First-principles data

- TaCo4Al5 (P4/mmm), +1% biaxial strain in the (001) plane: PBEsol+DMFT electronic heat capacity coefficient 14.54 mJ/(mol K²)
- tetragonal HfZrNb2Ge2 (#107): PBEsol+DMFT electronic heat capacity coefficient 7.254 mJ/(mol K²)